Simulation summary

Within r²SCAN, BaZrN2 (space group #122) is found to have a lowest Γ-point phonon frequency excluding acoustic modes (imaginary reported as negative) of 99.93 cm-1.